Computed values

With r²SCAN+rVV10, we obtain for an Au(111) coating on scheelite-structured CaMoO4(001) an interfacial distance of 2.59 Å.